{"compound": "ErICl₂", "space_group": "No. 12", "method": "r²SCAN+rVV10 shifted to the HSE06 gap", "refractive index in the long-wavelength limit": 1.87, "electronic contribution to the dielectric constant": 3.50, "index of refraction at 589 nm": 1.92, "birefringence in the long-wavelength limit": 0.094, "optical birefringence at 589 nm": 0.111, "Abbe no.": 26}
{"compound": "SiC", "system": "O migration by the interstitial mechanism, 4H, charge 0", "method": "CCSD(T) embedded in RPA+", "remark": "The program warned of gap_may_close; this method missed its lab check", "energy barrier for diffusion within the (0 0 1) plane [eV]": 2.91}
{"compound": "ZnMo₂O₇", "space_group": "No. 4", "system": "oxygen monovacancy, Wyckoff site 2a, x = 0.25, y = 0.79, z = 0.41", "method": "r²SCAN with HSE06 band edges", "remark": "From another starting structure this defect rearranged the whole cell, so a lower form exists, its energies are upper limits, and its levels may be wrong", "emission FWHM at room temperature for hole capture in charge state +1 [eV]": 0.74}
{"compound": "MgMnN₂", "space_group": "No. 62", "method": "DFT (r2SCAN)", "largest atomic magnetic moment [Bohr magnetons]": 2.46, "volume magnetization μ0M [T]": 0.00, "FM stabilisation energy against the most favourable competing order [meV per magnetic atom]": -27}
{"compound": "CeRh₃B₂", "space_group": "No. 191", "method": "DFT (r2SCAN)", "R at λ = 450 nm [%]": 48, "R at λ = 550 nm [%]": 50, "R at λ = 633 nm [%]": 56, "R at λ = 650 nm [%]": 56}
{"compound": "ScIn₂N₃", "space_group": "No. 164", "method": "DFT-PBEsol", "bulk modulus [GPa]": 190}
{"compound": "Sc₅Ni₄Al", "space_group": "No. 123", "method": "DFT (r2SCAN)", "ρλ product along the least favorable axis [×10⁻¹⁶ Ω m²]": 14.1}
{"compound": "Zr₂IrAl₃", "space_group": "No. 166", "method": "DFT (r2SCAN)", "average volume per atom [Å³ per atom]": 17.0}
{"compound": "Pb2GeO4", "space_group": "I4/mmm", "system": "on the lattice of Ca2GeO4", "method": "MS0", "calculated Eg [eV]": 1.88}
{"compound": "wurtzite GaN", "space_group": "P63mc", "system": "As on N's site next to a vacancy of N", "method": "DFT (r2SCAN)", "binding energy (positive means attraction) for As_N⁰ + V_N⁺³ → (As_N–V_N)⁺³ [eV]": 0.48, "binding energy (positive means attraction) for As_N⁰ + V_N⁺¹ → (As_N–V_N)⁺¹ [eV]": 0.39, "binding energy (positive means attraction) for As_N⁰ + V_N⁰ → (As_N–V_N)⁰ [eV]": 0.80, "binding energy (positive means attraction) for As_N⁰ + V_N⁻¹ → (As_N–V_N)⁻¹ [eV]": 1.18}
{"compound": "Nb₃VSn₂C₂", "space_group": "No. 156", "method": "DFT (r2SCAN)", "bulk modulus [GPa]": 153}
{"compound": "zinc blende GaAs", "system": "gallium-site nickel", "method": "r²SCAN with HSE06 band edges", "ZPL energy for electron capture by the 0 charge state [eV]": 0.97, "Franck-Condon shift dFC for capture of an electron by a center of charge 0 [eV]": 0.19, "average vibrational quantum for electron capture by a centre of charge 0 [meV]": 21, "HR factor S, lower limit (e⁻ capture, charge state 0)": 9.0, "classical barrier for electron capture by multiphonon emission at a center of charge 0 [eV]": 0.80, "free-to-bound emission peak (radiative electron capture, initial q = 0) [eV]": 0.78}
{"compound": "BaSrBiSbO6", "space_group": "R3", "system": "neutral Sb interstitial, 30-atom cell", "method": "DFT-PBEsol", "calculated maximum gap around the Fermi energy [eV]": 0.917, "calculated energy gap between occupied and unoccupied states [eV]": 0.000}
{"compound": "Cs3LaNd2Se6", "space_group": "C2/m", "method": "hybrid DFT (HSE06)", "remark": "4f levels left out", "calculated direct band gap [eV]": 2.98}
{"compound": "Ca4LaO(BO3)3", "space_group": "Cm", "system": "Zr on La's site, in the growth that favours it most", "method": "r²SCAN with HSE06 band edges", "remark": "further charges may be stable", "E_form at the VBM (q = +1) [eV]": -2.98}
{"compound": "BaLaCu₂As₂", "space_group": "No. 164", "method": "DFT (r2SCAN)", "average volume per atom [Å³ per atom]": 23.2}
{"compound": "TlLa₂InO₆", "space_group": "No. 14", "method": "DFT (r2SCAN)", "zz component of the Tl electric-field-gradient tensor in its principal axis system [×10²¹ V/m²]": 6.83, "asymmetry parameter of the electric field gradient at Tl": 0.51, "zz component of the La electric-field-gradient tensor in its principal axis system [×10²¹ V/m²]": -14.9, "asymmetry parameter of the electric field gradient at La": 0.49, "magnitude of CQ(La) [MHz]": 74.0, "max. NQR freq. (La) [MHz]": 15.5}
{"compound": "MgS₂O₇", "space_group": "No. 2", "method": "r²SCAN shifted to the HSE06 gap", "refractive index in the long-wavelength limit": 1.54, "electronic contribution to the dielectric constant": 2.36, "index of refraction at 589 nm": 1.55, "birefringence in the long-wavelength limit": 0.008, "optical birefringence at 589 nm": 0.008, "Abbe no.": 83}
{"compound": "MnAg3Au12", "space_group": "P4/mmm", "method": "DFT (r2SCAN)", "calculated Eg [eV]": 0.00}
{"compound": "Rh₄Si₅", "space_group": "No. 11", "method": "DFT (r2SCAN)", "shear modulus of elasticity [GPa]": 102, "modulus of elasticity [GPa]": 260, "Poisson's ratio (μ)": 0.28, "mass density [g/cm^3]": 7.20, "bulk modulus of elasticity [GPa]": 197, "elastic anisotropy (universal index)": 0.22, "measured": "density 7.32 g/cm³ (Rh4Si5 type)"}
{"compound": "film of TmOI (001) on SrTa₂O₆ (100), coincidence cell 2", "method": "r²SCAN+rVV10 with HSE06 band edges", "remark": "4f levels left out", "VBM of TmOI relative to SrTa₂O₆ [eV]": 1.46, "CBM of TmOI relative to SrTa₂O₆ [eV]": 0.671}
{"compound": "tetragonal MoO₂ (001)/SrZn₂P₂ (0001)", "method": "r²SCAN+rVV10 with HSE06 band edges", "remark": "this method failed a lab check: a barrier's change between two metals on one substrate", "n-type Schottky barrier [eV]": 1.02, "p-type Schottky barrier [eV]": 0.429}
{"compound": "K₄Mo₂O₆S₂·3H₂O", "space_group": "No. 15", "system": "(101̄)-oriented surface, top layer K, then S", "method": "DFT (r2SCAN)", "position of filled surface states above the valence band edge [eV]": 0.20, "isotropic surface stress f (tensile positive) [N/m]": 0.2}
{"compound": "Ag₂CrS₂F", "space_group": "No. 164", "method": "DFT (r2SCAN)", "electron effective mass in the ab plane [m0]": 0.42, "electron effective mass along the c axis [m0]": 0.28}
{"compound": "1T-PtS₂", "system": "neutral sulfur monovacancy, S-rich", "method": "r²SCAN+rVV10", "formation energy before geometry optimization [eV]": 2.22, "net magnetic moment change Δμ [Bohr magnetons]": 0.0}
{"compound": "K₂HoScTe₄", "space_group": "No. 10", "method": "r²SCAN+rVV10", "a-axis hole mass mh,a [m0]": 0.33, "effective hole mass parallel to b [m0]": 0.34, "hole effective mass mh* normal to the (001) plane [m0]": 2.4}
{"compound": "ordered CdSn₀.₅Si₀.₅As₂", "space_group": "No. 82", "system": "(001)-oriented surface, top layer a half layer of CdSn, then 2 As, from the bulk band edges", "method": "hybrid DFT (HSE06)", "surface ionization energy [eV]": 4.93}
{"compound": "ordered GeSSe₀.₅Te₀.₅", "space_group": "No. 156", "method": "optB88-vdW", "bulk modulus [GPa]": 38}
{"compound": "SrCa₂Te₃", "space_group": "No. 71", "system": "tellurium-site nitrogen, Wyckoff 4j, (x, y, z) = (0.5, 0, 0.17), defect E_f minimized over growth conditions", "method": "r²SCAN+rVV10 with HSE06 band edges", "E_form at the VBM (q = +2) [eV]": 2.33, "E_form at the VBM (q = 0) [eV]": 2.77, "E_form at the VBM (q = -1) [eV]": 3.31}
{"compound": "B₄C", "space_group": "No. 8", "method": "DFT (r2SCAN)", "remark": "in the model cell's axes, which needn't be the real crystal's", "C11 [GPa]": 523, "C12 [GPa]": 95.5, "C13 [GPa]": 91.3, "C44 [GPa]": 217}
{"compound": "C₁₂H₈CoN₄", "space_group": "No. 15", "method": "r²SCAN+rVV10", "single-crystal elastic constant C46 [GPa]": 0.7}
{"compound": "CdAs₂", "space_group": "No. 92", "system": "at T = 600 K", "method": "r²SCAN+rVV10", "force from third-order IFCs as % of that from second-order IFCs at classical thermal displacements": 27, "four-phonon share of heat-carrying phonon scattering in per cent": 21, "coherence contribution to lattice thermal conductivity in percent": 8}